First-principles data

HSE06 predicts that Zr8Fe3Ni [P422] has a ΔH_f of 0.15 eV atom⁻¹.